According to DFT (r2SCAN), the (2 0 1) Ag2Lu2Sn surface (P4/mbm, #127) has a work function of 3.64 eV.

According to DFT (r2SCAN), the (10-10) surface of HfRh3Ge2 (P63/mmc) (11.0 Å film) has a work function of 4.64 eV.

At the DFT (PBEsol) level, the (0001) C4K3S surface (R-3m, #166) shows a work function of 2.66 eV.

According to DFT (r2SCAN), the (1 1 -2) ordered Zr0.5Ti2.5N2 surface (C2/m, #12) has a work function of 3.19 eV.